DFT results

Compound & Symmetry & Functional & Result \\
\hline
SnSb₄O₁₂ & No. 139 & r²SCAN & slope of Eg versus pressure 60.4 meV/GPa; computed ∂Eg/∂(ln V) -9.85 eV; computed logarithmic volume derivative of the minimum direct bandgap -10.5 eV; bulk modulus 163 GPa \\
Ca2Mg2CuP3 & P63/mmc & r²SCAN & slope of Eg versus pressure -23.4 meV/GPa; computed ∂Eg/∂(ln V) 1.56 eV; bulk modulus 66.6 GPa \\
strontium fluorotitanate & No. 148 & r²SCAN & slope of Eg versus pressure -238 meV/GPa; computed ∂Eg/∂(ln V) 0.36 eV; computed logarithmic volume derivative of the minimum direct bandgap -0.03 eV; bulk modulus 1.5 GPa \\
VGa₂NiO₆ & No. 15 & r2SCAN+U & slope of Eg versus pressure -11.3 meV/GPa; computed ∂Eg/∂(ln V) 1.98 eV; computed logarithmic volume derivative of the minimum direct bandgap 2.14 eV; logarithmic volume derivative of the magnetic moment 0.21; bulk modulus 175 GPa \\
RuMgLaBaO₆ & No. 82 & r²SCAN & slope of Eg versus pressure -11.3 meV/GPa; computed ∂Eg/∂(ln V) 1.70 eV; computed logarithmic volume derivative of the minimum direct bandgap 1.52 eV; logarithmic volume derivative of the magnetic moment 0.15; bulk modulus 151 GPa \\